First-principles data

We ran HSE06 on δ′-NbN [P63/mmc] (+0.5% biaxial strain in the (11-20) plane) and found that its lowest ω_opt(Γ) (< 0 if imaginary) is 177.0 cm-1.